r2SCAN+rVV10 predicts that orthorhombic RbPo (space group Pbam, No. 55) has a theoretical energy gap of 0.81 eV.

LC-ωPBE predicts that triclinic ordered MgSn0.75Ge0.25As2 (space group P1, No. 1) (+2% uniaxial deformation along [001], cell otherwise fixed) has a theoretical energy gap of 5.70 eV.

PBEsol gives orthorhombic Cd3SSeTe (space group Imm2, No. 44) a theoretical energy gap of 0.44 eV.

r2SCAN+U predicts that KNa4FeO4 (space group Pbca) has a theoretical energy gap of 2.69 eV.

r2SCAN gives tetragonal Rb2NaPbF6 (space group I4/m, No. 87) a theoretical energy gap of 0.40 eV.

PBEsol gives GeC (space group P-6m2) (-1% biaxial strain in the (0001) plane) a theoretical energy gap of 0.38 eV.

HSE06 gives trigonal ordered CdS0.25Se0.75 (space group P3m1, No. 156) a theoretical energy gap of 1.63 eV.

G0W0 with spin-orbit coupling gives orthorhombic AlGe2As (space group Pmm2, No. 25) a theoretical energy gap of 1.03 eV.